First-principles data

* VCrIr2 in P4/mmm: DFT-r2SCAN plasma frequency ωp 3.91 eV, vF,rms 3.61 ×10⁵ m/s, ρ0 × λ 12.9 ×10⁻¹⁶ Ω m², minimum plasma frequency 3.77 eV, max. plasma freq. 4.19 eV, ρ × λ (best axis) 12.0 ×10⁻¹⁶ Ω m²
* Pt4AgZn5 in P4/mmm: DFT-r2SCAN plasma frequency ωp 6.99 eV, vF,rms 11.1 ×10⁵ m/s, ρ0 × λ 12.1 ×10⁻¹⁶ Ω m², minimum plasma frequency 6.49 eV, max. plasma freq. 7.89 eV, ρ × λ (best axis) 10.7 ×10⁻¹⁶ Ω m²
* LaPd7Zn5 in Imm2: DFT-r2SCAN plasma frequency ωp 3.89 eV, vF,rms 5.43 ×10⁵ m/s, ρ0 × λ 19.1 ×10⁻¹⁶ Ω m², minimum plasma frequency 3.76 eV, max. plasma freq. 3.97 eV, ρ × λ (best axis) 18.3 ×10⁻¹⁶ Ω m²
* Fe2Co in P4/mmm: DFT-r2SCAN plasma frequency ωp 6.34 eV, vF,rms 6.84 ×10⁵ m/s, ρ0 × λ 11.0 ×10⁻¹⁶ Ω m², minimum plasma frequency 6.33 eV, max. plasma freq. 6.35 eV, ρ × λ (best axis) 10.5 ×10⁻¹⁶ Ω m²
* VNi2P2 in P-3m1: DFT-r2SCAN plasma frequency ωp 3.43 eV, vF,rms 2.80 ×10⁵ m/s, ρ0 × λ 12.9 ×10⁻¹⁶ Ω m², minimum plasma frequency 3.30 eV, max. plasma freq. 3.68 eV, ρ × λ (best axis) 11.7 ×10⁻¹⁶ Ω m²
* Sr2Au3ZnSb4 in P-4m2: r²SCAN+rVV10 plasma frequency ωp 4.36 eV, vF,rms 9.33 ×10⁵ m/s, ρ0 × λ 26.4 ×10⁻¹⁶ Ω m², minimum plasma frequency 1.21 eV, max. plasma freq. 5.27 eV, ρ × λ (best axis) 18.3 ×10⁻¹⁶ Ω m²
* Hf2Au8Al in Immm: DFT-r2SCAN plasma frequency ωp 4.43 eV, vF,rms 6.94 ×10⁵ m/s, ρ0 × λ 18.3 ×10⁻¹⁶ Ω m², minimum plasma frequency 2.63 eV, max. plasma freq. 5.64 eV, ρ × λ (best axis) 11.8 ×10⁻¹⁶ Ω m²
* Hf2ZrSi2 in P4/mbm: DFT-r2SCAN plasma frequency ωp 3.71 eV, vF,rms 3.73 ×10⁵ m/s, ρ0 × λ 13.8 ×10⁻¹⁶ Ω m², minimum plasma frequency 3.50 eV, max. plasma freq. 4.10 eV, ρ × λ (best axis) 11.3 ×10⁻¹⁶ Ω m²
* inverse perovskite Ti3InN: DFT-r2SCAN plasma frequency ωp 1.00 eV, vF,rms 1.27 ×10⁵ m/s, ρ0 × λ 67.7 ×10⁻¹⁶ Ω m²
* Ca2NiPt3As4 in P-4m2: DFT-r2SCAN plasma frequency ωp 3.93 eV, vF,rms 4.64 ×10⁵ m/s, ρ0 × λ 17.0 ×10⁻¹⁶ Ω m², minimum plasma frequency 3.28 eV, max. plasma freq. 4.22 eV, ρ × λ (best axis) 14.4 ×10⁻¹⁶ Ω m²
* ordered BaPd2In0.5Ga1.5 in P-4m2: DFT-r2SCAN plasma frequency ωp 4.60 eV, vF,rms 5.82 ×10⁵ m/s, ρ0 × λ 14.3 ×10⁻¹⁶ Ω m², minimum plasma frequency 3.36 eV, max. plasma freq. 5.11 eV, ρ × λ (best axis) 11.2 ×10⁻¹⁶ Ω m²
* V3Al2N in P4132: DFT-r2SCAN plasma frequency ωp 1.47 eV, vF,rms 1.66 ×10⁵ m/s, ρ0 × λ 40.9 ×10⁻¹⁶ Ω m²
* Ni8GeSi2 in Immm: DFT-r2SCAN plasma frequency ωp 3.45 eV, vF,rms 3.42 ×10⁵ m/s, ρ0 × λ 15.0 ×10⁻¹⁶ Ω m², minimum plasma frequency 2.81 eV, max. plasma freq. 3.86 eV, ρ × λ (best axis) 11.7 ×10⁻¹⁶ Ω m²
* ScCu8Ga3 in P3m1: DFT-r2SCAN plasma frequency ωp 3.89 eV, vF,rms 5.85 ×10⁵ m/s, ρ0 × λ 20.7 ×10⁻¹⁶ Ω m², minimum plasma frequency 3.71 eV, max. plasma freq. 4.22 eV, ρ × λ (best axis) 18.2 ×10⁻¹⁶ Ω m²
* V11Cr in Cmmm: DFT-r2SCAN plasma frequency ωp 4.12 eV, vF,rms 2.55 ×10⁵ m/s, ρ0 × λ 8.23 ×10⁻¹⁶ Ω m², minimum plasma frequency 3.88 eV, max. plasma freq. 4.35 eV, ρ × λ (best axis) 7.31 ×10⁻¹⁶ Ω m²
* BaSrGa3 in Cmcm: DFT-r2SCAN plasma frequency ωp 2.17 eV, vF,rms 2.68 ×10⁵ m/s, ρ0 × λ 31.1 ×10⁻¹⁶ Ω m², minimum plasma frequency 0.83 eV, max. plasma freq. 3.03 eV, ρ × λ (best axis) 17.2 ×10⁻¹⁶ Ω m²